Calculated properties

Formula  Symmetry  Theory  Result
CuGaSe2  R-3m  GGA-PBEsol  unit cell volume (hexagonal axes) 268.9 Å³; number of atoms in the cell 12
NaHCl2  Pnnm  LDA  conventional cell volume 152.6 Å³; number of atoms in the cell 8; volume per atom 19.08 Å³